Computed values

Compound; Symmetry; Functional; Unit cell volume [Å³]; Number of atoms in the cell
K2EuSb5; Cmc21; PBE+U; 1166; 32